Simulation summary

We ran r²SCAN on orthorhombic ZnCuPt (Imm2) and found that its quadrupole coupling size (Zn) is 9.19 MHz and its highest NQR line (Zn) is 2.76 MHz.

When LaZrIr2Zn (I-4m2) is calculated with r²SCAN, the resistivity times mean free path along worst axis is 19.9 ×10⁻¹⁶ Ω m².

We ran r²SCAN on monoclinic UBeKS4 (P2_1/m) and found that its electron density of states mass is 4.8 m_e, its effective density of conduction states at 300 K is 2.6e+20 per cm³, its distance to the next conduction band of its spin is 0.27 eV, its hole mass is 0.37 m_e, its hole density of states mass is 0.66 m_e and its effective density of valence states at 300 K is 1.3e+19 per cm³.

We ran r²SCAN+U+rVV10 on rhombohedral MnTeF2 (R-3m) and found that its computed band gap with spin-orbit coupling is 0.00 eV.

When rhombohedral Ti7Ba2O16 (R-3) is calculated with r²SCAN (remark: has imaginary modes), the electronic permittivity is 6.47, the refractive index is 2.54, the birefringence is 0.099, the reflectance below the gap is 0.190, the electronic polarisability is 43.0 Å³ per formula unit and the highest polar longitudinal frequency is 744 cm-1.

When HfSi2/Si (111), with segregated C is calculated with r²SCAN with HSE06 band edges (remark: this method failed its lab check), the electron barrier is 0.42 eV and the hole barrier is 0.70 eV.

When a Te vacancy (V_Te) in tetragonal AlInMgTe4 (I-4) is calculated with DD-RSH-CAM, the transition level above valence band (+2/0) is 0.84 eV and the transition level below conduction band (+2/0) is 1.68 eV.

When monoclinic MgCeK2S4 (P2/m) is calculated with r²SCAN+rVV10, the electron density of states mass is 36 m_e, the effective density of conduction states at 300 K is 5.4e+21 per cm³, the distance to the next conduction band is 0.01 eV, the hole mass is 2.7 m_e, the hole density of states mass is 4.4 m_e and the effective density of valence states at 300 K is 2.3e+20 per cm³.